With r2SCAN meta-GGA, we obtain for NbV$_{2}$Al [P4/mmm, No. 123] an energy above hull of 76 meV/atom, a cohesive energy of 5.10 eV/atom, a states at Fermi level of 0.24 per eV per atom, an unenhanced Sommerfeld coefficient of 2.24 mJ/(mol K²) and a density of 5.93 g/cm³. With PBEsol+DMFT, we obtain for V$_{2}$In$_{2}$N [R$\bar{3}$m, No. 166] an electronic heat capacity coefficient γ of 11.725 mJ/(mol K²). Calculations on AgAlCl$_{5}$ [C2/c, No. 15] with r²SCAN+rVV10 yield an isochoric heat capacity (50 K) of 65.8 J/(mol K), an isochoric heat capacity (100 K) of 109.2 J/(mol K), an isochoric heat capacity (200 K) of 144.9 J/(mol K), an isochoric heat capacity (298 K) of 158.9 J/(mol K), an isochoric heat capacity (600 K) of 170.1 J/(mol K) and an isochoric heat capacity (1000 K) of 172.9 J/(mol K). Calculations on MgCoGa [P4/nmm] with PBEsol+DMFT yield an electronic heat capacity coefficient γ of 2.766 mJ/(mol K²). With r²SCAN+U+rVV10, we obtain for CsCu$_{2}$CoBr$_{8}$ [P$\bar{1}$, No. 2] an energy above hull of 124 meV/atom, a states at Fermi level of 0.31 per eV per atom, an unenhanced Sommerfeld coefficient of 8.8 mJ/(mol K²) and a density of 4.28 g/cm³. With r²SCAN+rVV10, we obtain for alpha-bismuth monobromide (BiBr) an isochoric heat capacity (50 K) of 31.0 J/(mol K), an isochoric heat capacity (100 K) of 43.2 J/(mol K), an isochoric heat capacity (200 K) of 48.0 J/(mol K), an isochoric heat capacity (298 K) of 49.0 J/(mol K), an isochoric heat capacity (600 K) of 49.6 J/(mol K) and an isochoric heat capacity (1000 K) of 49.8 J/(mol K). Calculations on TaMo$_{2}$ [P$\bar{3}$m1, No. 164] with r2SCAN meta-GGA yield an energy above hull of 25 meV/atom, a cohesive energy of 6.56 eV/atom, a states at Fermi level of 0.47 per eV per atom, an unenhanced Sommerfeld coefficient of 3.36 mJ/(mol K²), a density of 12.66 g/cm³ and a formation energy with spin-orbit coupling of -0.164 eV/atom. With PBEsol+DMFT, we obtain for CV$_{2}$ [Pbcn, No. 60] an electronic heat capacity coefficient γ of 4.614 mJ/(mol K²). Experiment gives VC0.5 (alloy, orthorhombic, Pbcn) a Sommerfeld coefficient of 2.27 mJ/(mol K²). With r2SCAN meta-GGA, we obtain for Ta$_{5}$GaGe$_{2}$ [I4/mcm, No. 140] an energy above hull of 24 meV/atom, a cohesive energy of 6.69 eV/atom, a states at Fermi level of 0.63 per eV per atom, an unenhanced Sommerfeld coefficient of 11.84 mJ/(mol K²), a density of 14.1 g/cm³ and a formation energy with spin-orbit coupling of -0.411 eV/atom. With r2SCAN meta-GGA, we obtain for CrNiP [P$\bar{6}$2m, No. 189] an energy above hull of 19 meV/atom, a cohesive energy of 4.43 eV/atom, a states at Fermi level of 0.24 per eV per atom, an unenhanced Sommerfeld coefficient of 1.71 mJ/(mol K²) and a density of 6.57 g/cm³. With r²SCAN+rVV10, we obtain for Sr$_{3}$GeTe$_{4}$ [Pmn2$_{1}$, No. 31] a vibrational entropy (50 K) of 72.0 J/(mol K), a vibrational entropy (100 K) of 170.4 J/(mol K), a vibrational entropy (200 K) of 296.0 J/(mol K), a vibrational entropy (298 K) of 372.8 J/(mol K), a vibrational entropy (600 K) of 511.2 J/(mol K) and a vibrational entropy (1000 K) of 612.8 J/(mol K). Calculations on Sr$_{2}$AgAu$_{4}$Si$_{3}$ [P$\bar{4}$m2, No. 115] with r2SCAN meta-GGA yield an energy above hull of 50 meV/atom, a cohesive energy of 3.90 eV/atom, a states at Fermi level of 0.32 per eV per atom, an unenhanced Sommerfeld coefficient of 7.6 mJ/(mol K²), a density of 9.28 g/cm³ and a formation energy with spin-orbit coupling of -0.500 eV/atom.